Compound; Symmetry; Theory; Remark; Result
BeZn3Te2S2; No. 35; PET-MAD-S 1.6 (machine-learned potential); -; "volume of the conventional unit cell (16 atoms) 358.0 Å³; volume per atom 22.38 Å³"
SrNiRuGe2; No. 22; HSEsol; -; volume of the conventional unit cell (Z = 4) 356.0 Å³
cubic TiS2; Fd-3m; MACE-MPA-0 (machine-learned potential); -; volume of the conventional unit cell (48 atoms) 963.4 Å³
Sr2HgWO6; No. 14; r²SCAN; -; "volume of the conventional unit cell 283.8 Å³; number of formula units Z 2"
YMn2Si2; I4/mmm; r²SCAN; -; "volume of the conventional unit cell (10 atoms) 158.0 Å³; volume per atom 15.80 Å³"
MgCu2SnSSe3; Cm; GGA-PBEsol; -; volume of the conventional unit cell (Z = 2) 363.3 Å³
MgLiP; No. 189; PET-OMat-S+D3(BJ) (machine-learned potential); -; volume of the conventional unit cell (9 atoms) 134.5 Å³
Co4GeSi3; R3; PBE+rVV10L; -; "volume of the conventional unit cell (hexagonal axes) 268.6 Å³; number of formula units Z 3; volume per atom 11.19 Å³"
Fe2As; No. 129; r2SCAN, at 300 K with vibrations; -; "volume of the conventional unit cell (6 atoms) 84.84 Å³; volume per atom 14.14 Å³"
BaRhSi; No. 129; optB86b-vdW; -; "volume of the conventional unit cell 162.4 Å³; number of formula units Z 2; volume per atom 27.07 Å³"
AlNbO4; No. 60; r2SCAN+D3(BJ); -; "volume of the conventional unit cell 239.1 Å³; number of atoms in the cell 24"
SnGe; F-43m; PET-OMat-S (machine-learned potential); -; volume of the conventional unit cell (8 atoms) 240.0 Å³
BiS2; C2/m; HSE06+D3; -; volume of the conventional unit cell (12 atoms) 330.9 Å³
SrCaAuP; Cm; GGA-PBEsol; doubtful: it relaxed to a cell whose proportions differ from the given one's by over 8%; "volume of the conventional unit cell (16 atoms) 448.4 Å³; volume per atom 28.03 Å³"
YMnTlO4; No. 129; PBE+U; -; volume of the conventional unit cell (14 atoms) 202.3 Å³
BN; No. 194; r2SCAN+rVV10; -; "volume of the conventional unit cell 37.88 Å³; number of formula units Z 2"
MnV2S4; No. 12; r2SCAN+rVV10; -; volume of the conventional unit cell (Z = 2) 238.7 Å³
Ta2W3C2N3; No. 156; GGA-PBE; -; volume of the conventional unit cell (10 atoms) 105.7 Å³
Ba2CaB2Se6; C2/m; HSE; -; "volume of the conventional unit cell 611.4 Å³; number of atoms in the cell 22"
CrB-type YGe; Cmcm; HSE; -; "volume of the conventional unit cell 180.9 Å³; number of formula units Z 4; volume per atom 22.62 Å³"
ZnSnAs2; No. 160; HSE; -; "volume of the conventional unit cell (hexagonal axes) 306.5 Å³; number of atoms in the cell 12"
Sc2NiPdBi2; No. 6; r²SCAN; -; "volume of the conventional unit cell 511.0 Å³; number of formula units Z 4; volume per atom 21.29 Å³"
TaNbCTe; Imm2; GGA-PBE; -; "volume of the conventional unit cell 132.7 Å³; number of formula units Z 2"
Rb2CdFCl3; No. 71; GGA-PBEsol; -; "volume of the conventional unit cell 378.1 Å³; number of formula units Z 2"
CsNbMoO6; No. 46; r²SCAN; -; "volume of the conventional unit cell 568.1 Å³; number of formula units Z 4"
FrKLaAgCl6; No. 216; TM; -; "volume of the conventional unit cell (40 atoms) 1277 Å³; volume per atom 31.93 Å³"
Sb2Te2S; No. 62; r2SCAN+rVV10; -; volume of the conventional unit cell (20 atoms) 597.4 Å³
KCrBi2O7; No. 5; GGA-PBEsol; -; "volume of the conventional unit cell (22 atoms) 385.7 Å³; volume per atom 17.53 Å³"
BaScAgTeSe2; Cmc21; r²SCAN; -; "volume of the conventional unit cell 659.2 Å³; number of formula units Z 4; volume per atom 27.46 Å³"
SrMoF6; No. 12; r2SCAN+U; -; "volume of the conventional unit cell (Z = 2) 325.1 Å³; volume per atom 20.32 Å³"
GdAgBi2; No. 129; r2SCAN+rVV10; -; "volume of the conventional unit cell 210.0 Å³; number of formula units Z 2; volume per atom 26.25 Å³"
In2WO3; No. 14; HSE; -; volume of the conventional unit cell (48 atoms) 829.4 Å³